{"compound": "Pa3Os2RhP3", "space_group": "P-6m2", "method": "r2SCAN", "conventional cell volume [Å³]": 328.0, "number of formula units Z": 2}
{"compound": "NiMnCl4", "space_group": "Fdd2", "method": "r2SCAN", "unit-cell volume [Å³]": 984.5, "number of formula units Z": 8}
{"compound": "InAl5As5Sb", "space_group": "Cm", "method": "PBEsol", "unit cell volume (Z = 2) [Å³]": 593.9}
{"compound": "RbCdIrH6", "space_group": "F-43m", "method": "PET-MAD-S 1.6 (machine-learned potential)", "unit cell volume (36 atoms) [Å³]": 427.7, "volume per atom [Å³]": 11.88}
{"compound": "Pt10PdAu", "space_group": "C2/m", "method": "PBEsol", "unit cell volume (Z = 2) [Å³]": 363.3, "volume per atom [Å³]": 15.14}
{"compound": "YNbCN", "space_group": "P-6m2", "method": "r2SCAN", "cell volume (Z = 2) [Å³]": 102.0}
{"compound": "beta-krypton difluoride", "method": "vdW-DF3-opt2", "unit cell volume [Å³]": 118.7, "number of formula units Z": 2}
{"compound": "CoMoTeO6", "space_group": "P21212", "method": "r2SCAN+U+rVV10", "volume of the conventional unit cell (Z = 2) [Å³]": 231.1}